{"formula": "CaPtInGa", "sg": "Cmc21", "xc": "DFT (r2SCAN)", "interband ε2 (0.5 eV)": 42, "interband ε2 (0.75 eV)": 25, "interband ε2 (1 eV)": 27, "interband ε2 (1.25 eV)": 23, "interband ε2 (1.5 eV)": 21, "interband ε2 (2 eV)": 15}
{"formula": "Sc2AgAu4Al", "sg": "R-3m", "xc": "DFT (r2SCAN)", "interband ε2 (3 eV)": 8.4, "interband ε2 (5 eV)": 8.5}
{"formula": "orthorhombic Sn3Bi2", "sg": "Immm, No. 71", "xc": "r²SCAN+rVV10", "interband ε2 (0.5 eV)": 108, "interband ε2 (0.75 eV)": 82, "interband ε2 (1 eV)": 70, "interband ε2 (1.25 eV)": 59, "interband ε2 (1.5 eV)": 55, "interband ε2 (2 eV)": 31}
{"formula": "tetragonal La2Zn4GeSi3", "sg": "P-4m2, No. 115", "xc": "DFT (r2SCAN)", "interband ε2 (0.5 eV)": 42, "interband ε2 (0.75 eV)": 41, "interband ε2 (1 eV)": 35, "interband ε2 (1.25 eV)": 26, "interband ε2 (1.5 eV)": 29, "interband ε2 (2 eV)": 27}
{"formula": "orthorhombic Y2Pd4Zn3", "sg": "Cmce, No. 64", "xc": "DFT (r2SCAN)", "interband ε2 (3 eV)": 12, "interband ε2 (5 eV)": 6.3}
{"formula": "Zr2NbC2", "sg": "C2/m", "xc": "DFT (r2SCAN)", "interband ε2 (3 eV)": 13, "interband ε2 (5 eV)": 10}
{"formula": "rhombohedral Ni3Ga2", "sg": "R-3m, No. 166", "xc": "DFT (r2SCAN)", "interband ε2 (0.5 eV)": 60, "interband ε2 (0.75 eV)": 37, "interband ε2 (1 eV)": 35, "interband ε2 (1.25 eV)": 24, "interband ε2 (1.5 eV)": 19, "interband ε2 (2 eV)": 11}
{"formula": "BaNiRhP2", "sg": "I-4m2", "xc": "DFT (r2SCAN)", "interband ε2 (0.5 eV)": 46, "interband ε2 (0.75 eV)": 22, "interband ε2 (1 eV)": 17, "interband ε2 (1.25 eV)": 13, "interband ε2 (1.5 eV)": 6.6, "interband ε2 (2 eV)": 6.2}
{"formula": "orthorhombic Mg8In2Ga3", "sg": "Cmmm, No. 65", "xc": "DFT (r2SCAN)", "interband ε2 (0.5 eV)": 79, "interband ε2 (0.75 eV)": 33, "interband ε2 (1 eV)": 23, "interband ε2 (1.25 eV)": 29, "interband ε2 (1.5 eV)": 35, "interband ε2 (2 eV)": 28}
{"formula": "monoclinic BiIn2SnSe4", "sg": "P2/m, No. 10", "xc": "r²SCAN+rVV10", "interband ε2 (0.5 eV)": 26, "interband ε2 (0.75 eV)": 18, "interband ε2 (1 eV)": 17, "interband ε2 (1.25 eV)": 22, "interband ε2 (1.5 eV)": 29, "interband ε2 (2 eV)": 24}
{"formula": "tetragonal CuAuIn2Se4", "sg": "I-42m, No. 121", "xc": "r²SCAN+rVV10", "interband ε2 (0.5 eV)": 4.6, "interband ε2 (0.75 eV)": 4.1, "interband ε2 (1 eV)": 3.9, "interband ε2 (1.25 eV)": 4.5, "interband ε2 (1.5 eV)": 6.0, "interband ε2 (2 eV)": 5.3}
{"formula": "BaCu5As3", "sg": "Cmcm", "xc": "DFT (r2SCAN)", "interband ε2 (3 eV)": 14, "interband ε2 (5 eV)": 7.8}